When PtS₂ (P3̄m1) is calculated with AMSET without the carriers' screening of phonons (r2SCAN's bands fitted to HSE06's, with spin-orbit coupling), the Seebeck coefficient with 10¹⁹ electrons per cm³ at 300 K by AMSET is -380 μV/K, the rate at which polar phonons scatter electrons in the pure crystal at 300 K is 3.3 per ps and the share of polar phonons in the pure crystal's scattering of electrons at 300 K is 68 %.